| formula | space group | system | theory | result |
|---|---|---|---|---|
| trigonal C₄MoSnW₂ | P3m1, no. 156 | - | r²SCAN | density of states within about 0.2 eV of the Fermi level 0.348 states/eV per atom |
| full-Heusler Pd₂ScSn (110) | - | 9.2 Å slab | GGA-PBEsol | density of states within about 0.2 eV of the Fermi level 0.638 states/eV per atom |
| Y3Te2Se2 | C2/m | - | r²SCAN | density of states within about 0.2 eV of the Fermi level 0.278 states/eV per atom; shear modulus (Hill average) 29.92 GPa; Young's modulus (Hill average) 74.26 GPa; Poisson's ratio (Hill average) 0.241; longitudinal speed of sound in a polycrystal 4.024 km/s; transverse speed of sound in a polycrystal 2.350 km/s |
| orthorhombic Ir₂Nb | Cmcm, no. 63 | - | HSE | density of states within about 0.2 eV of the Fermi level 0.647 states/eV per atom |
| monoclinic GeNiP₃ (010) | Cc, no. 9 | 15.8 Å slab | GGA-PBEsol | density of states within about 0.2 eV of the Fermi level 0.295 states/eV per atom |
| Sc4Sb3Se | Cmmm | +1% biaxial strain in the (001) plane, other dimensions held | GGA-PBEsol | density of states within about 0.2 eV of the Fermi level 0.328 states/eV per atom; energy relative to the unstrained cell 2.397 meV/atom; mean in-plane stress, positive in tension 1.692 GPa |
| tetragonal divanadium nitride (V₂N) | P4₂/mnm, no. 136 | - | r2SCAN-L | density of states within about 0.2 eV of the Fermi level 0.919 states/eV per atom |
| ScPt2Cd | I-4m2 | - | HSE | density of states within about 0.2 eV of the Fermi level 0.272 states/eV per atom; mean Fermi velocity 6.962 10⁵ m/s |
| tetragonal Ag₄BNi₂Ti₂ | I4/mmm, no. 139 | - | GGA-PBEsol | density of states within about 0.2 eV of the Fermi level 1.139 states/eV per atom; spin polarisation near the Fermi level 39.70 %; largest spin moment on one atom 1.114 μB |
| RuB2-type osmium diboride | - | biaxial ε∥ = +1%, (001) plane | HSE | density of states within about 0.2 eV of the Fermi level 0.133 states/eV per atom; energy relative to the unstrained cell 4.063 meV/atom; mean in-plane stress, positive in tension 7.031 GPa |
| TaMoCo3Ni3 | Amm2 | - | LDA | density of states within about 0.2 eV of the Fermi level 0.646 states/eV per atom |
| tetragonal ordered Hf₀.₅Zr₀.₅TaSi | I4mm, no. 107 | - | LDA | density of states within about 0.2 eV of the Fermi level 0.476 states/eV per atom |